Computed values

HSE06 with spin–orbit coupling gives a Ga0.8125In0.1875As/Al0.8125Ga0.1875As0.8125P0.1875 heterostructure, strained to GaAs (001) a conduction band lineup (Al0.8125Ga0.1875As0.8125P0.1875 measured from Ga0.8125In0.1875As) of 0.298 eV, a valence band lineup (Ga0.8125In0.1875As measured from Al0.8125Ga0.1875As0.8125P0.1875) of 0.614 eV, a calculated Eg(In0.1875Ga0.8125As) of 1.03 eV and a calculated Eg(Al0.8125Ga0.1875As0.8125P0.1875) of 1.95 eV.

PET-OMAD-S (machine-learned potential) gives CsSrAs (space group P4/nmm) a lowest zone-centre optic mode frequency (negative when imaginary) of 29.21 cm⁻¹, an average lattice thermal conductivity at room temperature of 0.977 W/mK, a κL (⊥ c, 300 K) of 1.187 W/mK, a c-axis κ_lat at room temperature of 0.557 W/mK and an average lattice thermal conductivity of the isotopically pure crystal at room temperature of 0.978 W/mK.

r²SCAN+rVV10 with HSE06 band edges predicts that Ta2Se3(10-1)/SrO(100) (remark: this method failed a lab check: a barrier's change between two metals on one substrate) has an electron injection barrier of 3.79 eV and a hole injection barrier of 0.986 eV.

DFT (PBEsol) predicts that lead orthostannate (space group Pnma) has an effective mass of electrons of 0.55 m_e.

r2SCAN meta-GGA predicts that Sr2LaCu2GaO7 (space group Ima2) has a hole effective mass along [010] of 0.35 m_e and a hole eff. mass (c direction) of 0.53 m_e.

r2SCAN meta-GGA gives the (201) surface of Sr4Ni3C5 (space group C2/m) (no spin) a workfunction of 2.97 eV.

r2SCAN meta-GGA predicts that HfSnO4 (space group I-4m2) has a F_vib(50 K) of 68 meV atom⁻¹, a F_vib(100 K) of 67 meV atom⁻¹, a F_vib(200 K) of 58 meV atom⁻¹, a F_vib(298 K) of 41 meV atom⁻¹, a F_vib(600 K) of -44 meV atom⁻¹ and a F_vib(1000 K) of -213 meV atom⁻¹.

HSE12s predicts that In3GaAsSb3 (space group Pm) has a calculated electronic band gap of 0.21 eV.